First-principles data

Formula; Space group; Functional; Result
infinite-layer CaCuO2; -; HSE06; "high-frequency dielectric constant 4.92; refractive index (RI) 2.22; Δn 0.430; normal-incidence reflectivity from ε∞ 0.143; electronic polarisability 6.29 Å³ per formula unit"
InGa3Nb12O36; Cm; r2SCANh; magnetization M 0.00 μB/atom